Compound; Space group; Method; Result; experiment
HfNbC; Pmn2_1, #31; PBEsol; "elastic shear modulus 102 GPa; Young's modulus E 263 GPa"; -
Ta2VSi2; P4/mbm, #127; r2SCAN; "elastic shear modulus 135 GPa; Young's modulus E 334 GPa; Poisson ratio (ν) 0.24; volumetric mass density 10.5 g cm⁻³; B 212 GPa; universal elastic anisotropy index 0.31"; -
Cs2Pt(IO3)6; R-3, #148; r2SCAN; "elastic shear modulus 18.4 GPa; Young's modulus E 44.8 GPa; Poisson ratio (ν) 0.22; volumetric mass density 5.43 g cm⁻³; B 26.1 GPa; universal elastic anisotropy index 0.39"; -
CaPtZnAl2; I4mm, #107; r2SCAN; "elastic shear modulus 32.4 GPa; Young's modulus E 86.0 GPa; Poisson ratio (ν) 0.33; volumetric mass density 6.18 g cm⁻³; B 81.3 GPa; universal elastic anisotropy index 0.29"; -
V3BC2; Cmcm, #63; r2SCAN; "elastic shear modulus 202 GPa; Young's modulus E 493 GPa"; -
C8H20NiO8; P-1, #2; r²SCAN+rVV10; "elastic shear modulus 15.1 GPa; Young's modulus E 38.0 GPa; Poisson ratio (ν) 0.26; volumetric mass density 1.75 g cm⁻³; B 17.9 GPa; universal elastic anisotropy index 7.5"; -
Zr2TaIn; P4/mmm, #123; r2SCAN; "elastic shear modulus 41.8 GPa; Young's modulus E 112 GPa; Poisson ratio (ν) 0.34; volumetric mass density 9.31 g cm⁻³; B 114 GPa; universal elastic anisotropy index 2.5"; -
C7H8S; P2_1/c, #14; r²SCAN+rVV10; "elastic shear modulus 6.0 GPa; Young's modulus E 15.2 GPa; Poisson ratio (ν) 0.27; volumetric mass density 1.36 g cm⁻³; B 11.1 GPa; universal elastic anisotropy index 0.67"; -
YMg11Cu; C2/m, #12; r2SCAN; "elastic shear modulus 32.2 GPa; Young's modulus E 78.0 GPa; Poisson ratio (ν) 0.21; volumetric mass density 2.42 g cm⁻³; B 44.9 GPa; universal elastic anisotropy index 0.18"; -
K3TaTeSe3; R3m, #160; r²SCAN+rVV10; "elastic shear modulus 8.2 GPa; Young's modulus E 21.3 GPa; Poisson ratio (ν) 0.31; volumetric mass density 4.15 g cm⁻³; B 18.4 GPa; universal elastic anisotropy index 1.6"; -
Li6Nb4Mn5H30; Imm2, #44; r2SCAN; "elastic shear modulus 61 GPa; Young's modulus E 152 GPa"; -
Sr13Ca2; P-1; r2SCAN; "elastic shear modulus 5.3 GPa; Young's modulus E 13.9 GPa; Poisson ratio (ν) 0.31; volumetric mass density 2.47 g cm⁻³; B 12.3 GPa; universal elastic anisotropy index 3.6"; -
Ca2B2O5 (calcium pyroborate); P2_1/c, #14; r2SCAN; "elastic shear modulus 40.8 GPa; Young's modulus E 107 GPa; Poisson ratio (ν) 0.31; volumetric mass density 2.83 g cm⁻³; B 85.6 GPa; universal elastic anisotropy index 1.2"; density = 2.85 g/cm³
CuZrTiO5; P212121; r2SCAN; "elastic shear modulus 66.2 GPa; Young's modulus E 174 GPa; Poisson ratio (ν) 0.31; volumetric mass density 5.30 g cm⁻³; B 154 GPa; universal elastic anisotropy index 0.50"; -
Dy4HgS2; Cmcm; r2SCAN; "elastic shear modulus 38 GPa; Young's modulus E 98 GPa"; -
Sc2MnGeSi; C2/m, #12; r2SCAN; "elastic shear modulus 72.8 GPa; Young's modulus E 175 GPa; Poisson ratio (ν) 0.20; volumetric mass density 4.65 g cm⁻³; B 97.5 GPa; universal elastic anisotropy index 0.09"; -
Ti2VO3(PO4); P1, #1; r²SCAN+U; "elastic shear modulus 54.2 GPa; Young's modulus E 143 GPa; Poisson ratio (ν) 0.32; volumetric mass density 3.67 g cm⁻³; B 130 GPa; universal elastic anisotropy index 1.1"; -
La3Co2Si2N3; I4/mmm, #139; r2SCAN; "elastic shear modulus 81.2 GPa; Young's modulus E 207 GPa; Poisson ratio (ν) 0.27; volumetric mass density 6.65 g cm⁻³; B 151 GPa; universal elastic anisotropy index 0.09"; -
Sc4Zn3In; R-3m, #166; r2SCAN; "elastic shear modulus 44.6 GPa; Young's modulus E 113 GPa; Poisson ratio (ν) 0.26; volumetric mass density 5.23 g cm⁻³; B 79.5 GPa; universal elastic anisotropy index 1.9"; -
FePt2SbO8; Cmmm, #65; r²SCAN+U; "elastic shear modulus 85 GPa; Young's modulus E 226 GPa"; -
Ca2PtZn2; C2/c, #15; r2SCAN; "elastic shear modulus 19.0 GPa; Young's modulus E 50.7 GPa; Poisson ratio (ν) 0.33; volumetric mass density 6.24 g cm⁻³; B 48.3 GPa; universal elastic anisotropy index 4.5"; -
Mg3TiPd12; P4/mmm, #123; r2SCAN; "elastic shear modulus 47.5 GPa; Young's modulus E 129 GPa; Poisson ratio (ν) 0.36; volumetric mass density 9.61 g cm⁻³; B 152 GPa; universal elastic anisotropy index 2.0"; -
Li4Sr2YAlSiN6; Cm; r2SCAN; "elastic shear modulus 58 GPa; Young's modulus E 142 GPa"; -
Zr4WZn3; P4/mmm, #123; r2SCAN; "elastic shear modulus 51.1 GPa; Young's modulus E 134 GPa; Poisson ratio (ν) 0.31; volumetric mass density 8.31 g cm⁻³; B 120 GPa; universal elastic anisotropy index 0.57"; -
Zr6Ni2N; C2/m, #12; r2SCAN; "elastic shear modulus 54.1 GPa; Young's modulus E 142 GPa; Poisson ratio (ν) 0.31; volumetric mass density 6.96 g cm⁻³; B 127 GPa; universal elastic anisotropy index 0.19"; -
Hg3(SO4)2(OH)2·H2O; C2/c; r²SCAN+rVV10; "elastic shear modulus 17.5 GPa; Young's modulus E 47.1 GPa; Poisson ratio (ν) 0.34; volumetric mass density 6.30 g cm⁻³; B 47.9 GPa; universal elastic anisotropy index 0.99"; Hg(OH)2(HgSO4)2(H2O) (monoclinic): density = 6.18 g/cm³
MgV5O12; P1; r²SCAN+U; "elastic shear modulus 35.9 GPa; Young's modulus E 91.7 GPa; Poisson ratio (ν) 0.28; volumetric mass density 3.24 g cm⁻³; B 69.0 GPa; universal elastic anisotropy index 0.33"; -
RbNaO; P4/nmm; r2SCAN; "elastic shear modulus 17.8 GPa; Young's modulus E 46.6 GPa; Poisson ratio (ν) 0.31; volumetric mass density 3.88 g cm⁻³; B 40.2 GPa; universal elastic anisotropy index 0.57"; -
MgFe2O5; Cmcm, #63; r²SCAN+U; "elastic shear modulus 65.9 GPa; Young's modulus E 170 GPa; Poisson ratio (ν) 0.29; volumetric mass density 4.07 g cm⁻³; B 136 GPa; universal elastic anisotropy index 0.34"; -
Y12Fe6Ge; Im-3, #204; r2SCAN; "elastic shear modulus 24.0 GPa; Young's modulus E 62.9 GPa; Poisson ratio (ν) 0.31; volumetric mass density 5.25 g cm⁻³; B 54.9 GPa; universal elastic anisotropy index 0.21"; -
TlSc3S5; Pnma, #62; r²SCAN+rVV10; "elastic shear modulus 26 GPa; Young's modulus E 66 GPa"; -
C10H8CdCl2N2; C2/c, #15; r²SCAN+rVV10; "elastic shear modulus 5.4 GPa; Young's modulus E 14.5 GPa; Poisson ratio (ν) 0.35; volumetric mass density 2.16 g cm⁻³; B 14.4 GPa; universal elastic anisotropy index 6.0"; -